{"compound": "monoclinic ZrO₂", "space_group": "No. 14", "system": "Ti diffusing interstitially, q = +2", "method": "r2SCAN meta-GGA", "remark": "If the spin changes on the way, to 2 unpaired electrons, the barrier in HSE06 could be as low as 2.35 eV", "migration barrier along [1 0 1] [eV]": 2.60, "migration barrier ΔEm in all three dimensions (upper limit) [eV]": 2.84}
{"compound": "Al1 N1", "system": "Fe diffusing interstitially, q = +2", "method": "RPA+ on r²SCAN's orbitals", "remark": "At the highest saddle the closed shell isn't the lowest electronic state; If the spin changes on the way, to 4 unpaired electrons, the barrier in r2SCAN could be as low as 1.30 eV; In HSE06 the form with 4 unpaired electrons is 0.10 eV lower, and its own barrier is 1.11 eV; If the spin changes on the way, to 2 unpaired electrons, the barrier in r2SCAN in the smaller cell could be as low as 1.97 eV; this method missed its lab check", "(0 0 1) in-plane migration barrier [eV]": 3.29}
{"compound": "diamond-cubic C", "system": "As diffusing interstitially, q = -1", "method": "RPA+ on r²SCAN's orbitals", "remark": "The program warned of excitonic_instability at the lowest form or on the highest hop, so an electronic state may not be the lowest; At the highest saddle the closed shell isn't the lowest electronic state; If the spin changes on the way, to 2 unpaired electrons, the barrier in r2SCAN could be as low as 7.31 eV; If the spin changes on the way, to 2 unpaired electrons, the barrier in HSE06 could be as low as 7.57 eV; r2SCAN's gap at that k-point is only 0.31 eV in one structure, and the RPA is unsure at small gaps; r2SCAN's own value at that k-point differs by 0.80 eV from that with the cell's usual sampling, so the defect's levels disperse or its state differs", "migration energy barrier for 3D percolation [eV]": 8.07}
{"compound": "B1 TaC", "system": "vacancy-mediated C self-diffusion, path: the easiest", "method": "r²SCAN on a learned potential's paths", "activation barrier for hopping [eV]": 3.73}
{"compound": "Cd1 Te1", "system": "Zn diffusing interstitially, q = +2", "method": "HSE06 hybrid DFT", "migration energy (Em) for three-dimensional transport [eV]": 0.80}
{"compound": "ordered zinc-blende SiGe", "system": "Hf diffusing interstitially, q = +1, unpaired electrons: 3", "method": "r2SCAN meta-GGA", "remark": "If the spin changes on the way, to 1 unpaired electrons, the barrier in r2SCAN could be as low as 1.88 eV; If the spin changes on the way, to 1 unpaired electrons, the barrier in HSE06 could be as low as 1.95 eV", "migration energy barrier for 3D percolation [eV]": 2.15}
{"compound": "anatase TiO₂", "system": "F diffusing interstitially, q = +1", "method": "RPA+ on HSE06's orbitals", "remark": "At the highest saddle the closed shell isn't the lowest electronic state; In earlier runs, with structures that HSE06 relaxed itself, its barrier was 3.18 eV, so r2SCAN's may not suit this or the later methods; this method missed its lab check", "(0 0 1) in-plane migration barrier [eV]": 2.72}
{"compound": "wurtzite BeO", "space_group": "No. 186", "system": "F diffusing interstitially, q = +1", "method": "HSE06 hybrid DFT", "remark": "At the highest saddle the closed shell isn't the lowest electronic state", "migration energy (Em) for three-dimensional transport [eV]": 2.86}
{"compound": "β-Si₃N₄", "system": "Au diffusing interstitially, q = +1", "method": "RPA+ on r²SCAN's orbitals", "remark": "this method missed its lab check", "migration barrier along [0 0 1] [eV]": 0.19}
{"compound": "bixbyite In₂O₃", "system": "vacancy-mediated O self-diffusion, q = +2", "method": "HSE06 hybrid DFT", "remark": "not checked against measurements", "migration barrier for a nearest-neighbor hop of 2.81 Å [eV]": 0.85}
{"compound": "Pb2Ti3O8", "space_group": "C2/m", "system": "Pb migration by the interstitial mechanism, charge: 2, path: the easiest", "method": "r²SCAN+rVV10 on a learned potential's paths", "activation barrier for hopping [eV]": 0.42}
{"compound": "Sr2AlNbO6", "space_group": "Fm-3m", "system": "Sr migration by the interstitial mechanism, charge: 2, path: the easiest", "method": "HSE06 on a learned potential's paths", "activation barrier for hopping [eV]": 1.39}